Simulation summary

1. Ca2Ru12P7 (space group P-6, no. 174): DFT-r2SCAN Drude plasma energy ħΩ_p 1.68 eV, rms Fermi velocity ⟨v_F²⟩^(1/2) 1.92 ×10⁵ m/s, product of electrical resistivity ρ and carrier mean free path λ 37.1 ×10⁻¹⁶ Ω m², lowest free-carrier plasma energy 1.07 eV, highest plasma frequency ω_p in any direction 2.49 eV, electrical resistivity times electron mean free path (ρ·λ) for transport along the best axis 17.6 ×10⁻¹⁶ Ω m²
2. Mo2NiRh (space group Pmmn, no. 59): DFT-r2SCAN elastic stiffness C11 492 GPa, elastic stiffness C12 146 GPa, elastic stiffness C13 183 GPa, elastic stiffness C22 498 GPa, elastic stiffness C23 177 GPa, elastic stiffness C33 452 GPa